DFT results

When Au2PdSn3 [R-3c] is calculated with DFT-PBE, the unit cell volume (hexagonal axes, 36 atoms) is 818.4 Å³.
We ran DFT-r2SCAN on cubic Laves phase LuCo2 [Fd-3m, cubic] and found that its unit cell volume is 351.1 Å³ and its number of atoms in the cell is 24.
We ran MACE-MPA-0 (machine-learned potential) on K3Li3P2 [R-3m] and found that its unit cell volume (hexagonal axes) is 642.2 Å³ and its number of formula units Z is 3.
We ran DFT-r2SCAN on Pd4Zn2GaGe [P4/mmm, tetragonal] and found that its unit cell volume (8 atoms) is 114.6 Å³.
We ran DFT-r2SCAN on Ta8CoSi3 [P422, tetragonal] and found that its unit cell volume (Z = 1) is 190.8 Å³.
We ran r2SCAN+rVV10 on KBa4Bi3O [I4/mcm, tetragonal] and found that its unit cell volume is 1349 Å³, its number of atoms in the cell is 36 and its volume per atom is 37.47 Å³.
When Ba6N2BiSb [P-6m2] is calculated with RPBE, the unit cell volume (Z = 1) is 366.6 Å³.
We ran PET-OMAD-S (machine-learned potential) on LiGa2PSe2 [I-4m2, tetragonal] and found that its unit cell volume is 262.5 Å³ and its number of atoms in the cell is 12.
We ran DFT-r2SCAN on GeSeS [P21/c, monoclinic] and found that its unit cell volume is 1461 Å³ and its number of formula units Z is 16.
We ran r2SCAN-L on TiRh2Zn [Pmmm, orthorhombic] and found that its unit cell volume (4 atoms) is 56.79 Å³.
When MnAlSi [I4mm, tetragonal] is calculated with PET-OMat-S (machine-learned potential), the unit cell volume is 73.02 Å³, the number of atoms in the cell is 6 and the volume per atom is 12.17 Å³.
When RbAu [Fm-3m, cubic] is calculated with vdW-DF-cx, the unit cell volume is 320.6 Å³ and the number of formula units Z is 4.
We ran DFT-HSE06 on defect chalcopyrite MgGa2Se4 and found that its unit cell volume is 359.2 Å³ and its number of formula units Z is 2.
When rock-salt SrO [Fm-3m, cubic] is calculated with AFQMC, the unit cell volume (8 atoms) is 136.8 Å³.
We ran DFT-PBEsol on TaTiC [Cm, monoclinic] and found that its unit cell volume (Z = 6) is 236.9 Å³ and its volume per atom is 13.16 Å³.
We ran DFT-PBEsol on zinc-blende AlAs [F-43m] and found that its unit cell volume is 183.4 Å³, its number of atoms in the cell is 8 and its volume per atom is 22.92 Å³.